- orthorhombic CmTiO₃ in Pnma, #62: r2SCAN volume of the unit cell 240.4 Å³, number of atoms in the cell 20
- trigonal S₃SeZn₄ in P3m1, #156: PBE+D3(BJ) cell volume 160.3 Å³, number of formula units Z 1
- orthorhombic As₃KSi₃ in Pbam, #55: r2SCAN unit-cell volume (Z = 4) 715.7 Å³
- monoclinic MoO₆Y₂: r2SCAN unit cell volume 918.0 Å³, number of formula units Z 8
- trigonal Hf₃S₄Te₂ in P-3m1, #164: rev-vdW-DF2 volume of the unit cell (9 atoms) 219.2 Å³, volume per atom 24.35 Å³
- rhombohedral GeO₆SnZn₂ in R3, #146: SevenNet-0 (machine-learned potential) cell volume (hexagonal axes) 333.8 Å³, number of atoms in the cell 30
- Ag2InGaSe4 in I-4: revPBE+D3(BJ) unit cell volume 428.5 Å³, number of atoms in the cell 16
- orthorhombic CsIr₂La₂Si₇ in Cmcm, #63: PBEsol cell volume V 981.6 Å³, number of atoms in the cell 48
- orthorhombic BRuU in Pnma, #62: r2SCAN cell volume 168.1 Å³, number of atoms in the cell 12, volume per atom 14.01 Å³
- tetragonal Al₅RhRu₄ in P4/mmm, #123: optB88-vdW unit cell volume 135.0 Å³, number of formula units Z 1
- Cr3IrN in Pm-3m: PET-OMat-S (machine-learned potential) unit-cell volume 55.55 Å³, number of atoms in the cell 5
- orthorhombic B₄Ta₂V in Immm, #71: HSE06 unit-cell volume (14 atoms) 136.3 Å³, volume per atom 9.733 Å³
- corundum-type Mg₄O₉Ta₂ in P-3c1, #165: MACE-MPA-0 (machine-learned potential) volume of the unit cell 335.5 Å³, number of atoms in the cell 30
- cubic LiSnY in F-43m, #216: PBE volume of the conventional unit cell 284.6 Å³, number of formula units Z 4, volume per atom 23.72 Å³
- tetragonal Pb₅STe₄ in I4/mmm, #139: vdW-DF-C09 unit cell volume 649.1 Å³, number of atoms in the cell 20
- cubic K₂S in Fm-3m, #225: WC unit cell volume (Z = 4) 393.1 Å³